Q: What does r2SCAN with HSE06 band edges give for a-HfO2 with a crystalline RuW overlayer, with 7 interfacial O atoms per nm² (remark: a learned potential made the glass; doubtful)?
A: The EF − Ev at the interface is 2.896 eV.

Task: estimate the r2SCAN with hybrid band edges result for amorphous AlPO4 on GaN (remark: a learned potential made the glass).
Answer: VBO (barrier for holes) 1.833 eV

Q: What does r2SCAN with hybrid band edges give for a GaN channel with an a-Si0.8Sm0.2O1.9 dielectric (remark: a learned potential made the glass; 4f levels left out)?
A: The VBO (barrier for holes) is 1.326 eV.

Task: estimate the r2SCAN with HSE06 band edges result for crystalline W3Pt on amorphous Al2O3 with 2 O/nm² between them (remark: a learned potential made the glass; doubtful).
Answer: EF − Ev at the interface 4.022 eV